Computed values

formula, symmetry, system, functional, remark, result
Mg3In2Se6, R3, at 300 K, r2SCAN+rVV10, -, lattice thermal conductivity (κl) along [100] 3.2 W/m-K; lattice thermal conductivity along the b axis 3.2 W/m-K; c-axis lattice thermal conductivity 3.9 W/m-K
Cd3ZnSe4, P-43m, at 300 K, r2SCAN+rVV10, -, lattice component of thermal conductivity (κl) 5.0 W/m-K; kL (no isotope scattering) 5.0 W/m-K; κL at 100 nm grain size 2.5 W/m-K; lattice thermal diffusivity 3.3 mm²/s; constant-volume volumetric heat capacity ρc_v 1.49 MJ/(m³ K); heat-capacity-weighted anharmonic linewidth-to-frequency ratio in percent 2.5
CdInSbSe, R3m, at T = 300 K, r2SCAN+rVV10, -, lattice thermal conductivity (κl) along [100] 6.1 W/m-K; lattice thermal conductivity along the b axis 6.1 W/m-K; c-axis lattice thermal conductivity 5.7 W/m-K
MgTe, Pmmn, at 300 K, r2SCAN+rVV10, -, lattice component of thermal conductivity (κl) 2.4 W/m-K; kL (no isotope scattering) 2.5 W/m-K; κL at 100 nm grain size 1.8 W/m-K; lattice thermal diffusivity 2.2 mm²/s; constant-volume volumetric heat capacity ρc_v 1.11 MJ/(m³ K); heat-capacity-weighted anharmonic linewidth-to-frequency ratio in percent 1.7
stenonite (Sr2Al(CO3)F5), -, at T = 300 K, DFT-r2SCAN, -, lattice component of thermal conductivity (κl) 1.7 W/m-K; kL (no isotope scattering) 1.7 W/m-K; κL at 100 nm grain size 1.4 W/m-K; lattice thermal diffusivity 0.69 mm²/s; constant-volume volumetric heat capacity ρc_v 2.40 MJ/(m³ K); heat-capacity-weighted anharmonic linewidth-to-frequency ratio in percent 3.9
double perovskite Sr2ZnUO6, -, at T = 300 K, DFT-r2SCAN, -, lattice component of thermal conductivity (κl) 2.6 W/m-K; kL (no isotope scattering) 2.6 W/m-K; κL at 100 nm grain size 2.2 W/m-K; lattice thermal diffusivity 1.0 mm²/s; constant-volume volumetric heat capacity ρc_v 2.53 MJ/(m³ K); heat-capacity-weighted anharmonic linewidth-to-frequency ratio in percent 4.4
Mg3NiO4, Cmmm, at 300 K, r2SCAN+U, -, lattice component of thermal conductivity (κl) 33 W/m-K; kL (no isotope scattering) 35 W/m-K; κL at 100 nm grain size 16 W/m-K; lattice thermal diffusivity 9.7 mm²/s; constant-volume volumetric heat capacity ρc_v 3.37 MJ/(m³ K); heat-capacity-weighted anharmonic linewidth-to-frequency ratio in percent 0.90
ScIn2AlO6, R3, at 600 K, DFT-r2SCAN, -, lattice thermal conductivity (κl) along [100] 4.9 W/m-K; lattice thermal conductivity along the b axis 4.9 W/m-K; c-axis lattice thermal conductivity 5.1 W/m-K
ScAlSe3, Pnma, at T = 600 K, r2SCAN+rVV10, -, lattice thermal conductivity (κl) along [100] 2.0 W/m-K; lattice thermal conductivity along the b axis 6.7 W/m-K; c-axis lattice thermal conductivity 2.0 W/m-K
MgSnSb2, I-42d, at T = 600 K, r2SCAN+rVV10, -, lattice component of thermal conductivity (κl) 3.3 W/m-K; kL (no isotope scattering) 3.4 W/m-K; κL at 100 nm grain size 1.6 W/m-K; lattice thermal diffusivity 2.8 mm²/s; constant-volume volumetric heat capacity ρc_v 1.19 MJ/(m³ K); heat-capacity-weighted anharmonic linewidth-to-frequency ratio in percent 2.6
MgZrPd2Bi2, I-42d, at 300 K, DFT-r2SCAN, "metallic, and in good metals electrons carry most of the heat; the lattice part leaves out scattering by electrons, so may be too high", lattice thermal conductivity (κl) along [100] 5.0 W/m-K; lattice thermal conductivity along the b axis 5.0 W/m-K; c-axis lattice thermal conductivity 4.7 W/m-K
SrRh2(SeO3)4, P2/m, at T = 300 K, DFT-r2SCAN, -, lattice thermal conductivity (κl) along [100] 4.2 W/m-K; lattice thermal conductivity along the b axis 6.2 W/m-K; c-axis lattice thermal conductivity 4.3 W/m-K